Simulation summary

According to r2SCAN+rVV10, S1 Sn6 Te5 (C2/m) has a mean energy of the filled tellurium 5p states measured from the Fermi level of -3.42 eV, a 3p-projected electron count per S site in the occupied bands of 4.6 and a mean energy of the filled sulfur 3p states measured from the Fermi level of -3.82 eV. At the DFT (r2SCAN) level, Al11 Pd1 Sr1 (C2/m) shows a shortest Al–Al bond length of 2.61 Å, a shortest Pd–Al distance of 2.61 Å and a shortest Sr–Al distance of 3.35 Å.